Simulation summary

formula; space group; functional; remark; result
orthorhombic LiYb(CN2)2; Pbcn; r²SCAN; -; "volume of the unit cell (32 atoms) 403.2 Å³; volume per atom 12.60 Å³"
tetragonal MoV4Si3; I4/mcm; PET-MAD-S 1.6 (machine-learned potential); -; "unit cell volume 424.6 Å³; number of formula units Z 4; volume per atom 13.27 Å³"
tetragonal Cd3Mg2SeTe4; I-4m2; GGA-PBEsol; -; "unit cell volume 645.3 Å³; number of formula units Z 2"
trigonal ScHf2N; P3m1; r²SCAN; -; unit cell volume (12 atoms) 204.2 Å³
orthorhombic Ba2PdCuP2; Amm2; GGA-PBEsol; -; unit cell volume (12 atoms) 276.0 Å³
AlGaP2; Cm; revPBE+D3(BJ); -; "unit-cell volume 476.6 Å³; number of formula units Z 6"
cubic Ca6Mg2O; Fm-3m; r²SCAN; -; cell volume (Z = 4) 1074 Å³
tetragonal Ti2WAl9; P4/mmm; EAM (force field); -; "cell volume 201.7 Å³; number of atoms in the cell 12"
orthorhombic CaYC4; Cmmm; HSE; -; unit-cell volume (Z = 2) 174.2 Å³
monoclinic ZnSnAsSb; Cc; r²SCAN; -; "unit-cell volume 452.7 Å³; number of formula units Z 4"
tetragonal LiCu2AsO4; I-42m; r2SCAN+U+rVV10; -; "volume of the conventional unit cell 180.8 Å³; number of formula units Z 2"
orthorhombic Mg5Se3Te2; Imm2; PET-MAD-S 1.6 (machine-learned potential); -; cell volume V (20 atoms) 582.3 Å³
zincblende InBi; -; TM; -; "volume of the unit cell 302.3 Å³; number of formula units Z 4"
orthorhombic Zr2Cu2In; Cmmm; r²SCAN; -; "cell volume 181.3 Å³; number of formula units Z 2; volume per atom 18.13 Å³"
tetragonal BaMg2CdGa; I4mm; r2SCAN+D3(BJ)-ATM; -; unit cell volume (Z = 2) 270.9 Å³
LiCo2Si; Fm-3m; r2SCAN-L; -; "unit-cell volume (Z = 4) 159.9 Å³; volume per atom 9.996 Å³"
cubic PtCu3; Pm-3m; PET-MAD (a learned potential that was trained on r2SCAN), at its own relaxed structure and not DFT's; -; "unit-cell volume 50.04 Å³; number of formula units Z 1; volume per atom 12.51 Å³"
cubic Ag7MnO12; F-43m; r²SCAN; -; "unit-cell volume 1010 Å³; number of formula units Z 4"
hcp Mg; P6_3/mmc; r²SCAN; -; "unit cell volume 44.86 Å³; number of atoms in the cell 2; volume per atom 22.43 Å³"
trigonal VSe2; P-3m1; DFT-LDA; not the ground state; "volume of the unit cell 54.47 Å³; number of atoms in the cell 3"
tetragonal Sr3Co2O6; I4/mmm; r2SCAN+rVV10; -; "conventional cell volume 287.0 Å³; number of atoms in the cell 22"
trigonal Rb3Sb2Br9; P-3m1; RPBE; -; unit cell volume (Z = 1) 615.6 Å³
trigonal TiCo2IrSi5; P3m1; SevenNet-0 (machine-learned potential); -; "cell volume V 127.7 Å³; number of atoms in the cell 9"
hexagonal TaRhCo; P6_3/mmc; HSE; -; "cell volume 80.94 Å³; number of formula units Z 2"